{"formula": "ZrNb7", "sg": "R-3m", "xc": "r²SCAN", "mass density [g/cm^3]": 8.29, "formation energy ΔEcp relative to the most competing phases [meV atom⁻¹]": 46, "cohesion energy [eV atom⁻¹]": 6.29, "N(EF) [per eV per atom]": 1.56}
{"formula": "Y2RuInC", "sg": "P4/mmm", "xc": "r²SCAN", "volume [Å^3/atom]": 19.8}
{"formula": "BaAl2Sb2O7", "sg": "R32", "xc": "r²SCAN", "theoretical smallest direct band-gap energy Eg,dir [eV]": 4.01, "theoretical band gap including spin-orbit coupling [eV]": 3.77}
{"formula": "SiN2", "sg": "Pa-3", "case": "electrons", "xc": "HSE06+SOC", "thermoelectric power (TEP) at room temperature with doping of 1e+18 per cubic centimetre [uV/K]": -628, "thermoelectric power (TEP) at room temperature with doping of 1e+19 per cubic centimetre [uV/K]": -430, "thermoelectric power (TEP) at room temperature with doping of 1e+20 per cubic centimetre [uV/K]": -238, "thermoelectric power (TEP) at room temperature with doping of 1e+21 per cubic centimetre [uV/K]": -88}
{"formula": "P63/mmc Ho(0001) on P-1 CaGe2O5(10-1), fit 2", "xc": "r2SCAN+rVV10", "remark": "this method failed a lab check: work of separation", "interfacial work of separation [J/m²]": 4.29}
{"formula": "Ga5As3S3", "sg": "Pmm2", "case": "As_Ga, site 1a at 0 0 0", "xc": "r2SCAN with HSE06 band edges", "remark": "further charges may be stable", "zero-phonon line (ZPL) for hole capture at q = 0 [eV]": 0.87, "lattice relaxation energy for hole capture by the 0 charge state [eV]": 0.18, "average phonon energy ⟨ħω⟩ for hole trapping at a defect of charge 0 [meV]": 26, "lower bound to the Huang-Rhys S factor for hole capture at a centre in charge state 0": 6.9, "classical hole capture barrier from the configuration coordinate diagram (initial charge 0) [eV]": 0.64, "peak photon energy emitted if hole capture by the 0 charge state is radiative [eV]": 0.69}
{"formula": "LaNi2B2", "sg": "C2/c", "xc": "r²SCAN", "mean La Bader volume [Å³]": 19.8, "mean Ni Bader volume [Å³]": 12.9, "mean B Bader volume [Å³]": 10.0}
{"formula": "zinc blende SiGe", "sg": "F-43m", "case": "+2% biaxial strain in the (110) plane", "lab value": "Si0.5Ge0.5 (alloy, amorphous): optical gap = 1.45 eV (film, hydrogenated a-Si,Ge:H, about 50 at.% Ge, glow discharge, Tauc plot)", "xc": "GLLB-SC", "theoretical VBM–CBM gap [eV]": 0.76}